Simulation summary

When orthorhombic Pt2Pd5Zr (Pbam) is calculated with r2SCAN, the states at Fermi level with spin-orbit coupling is 0.71 per eV per atom.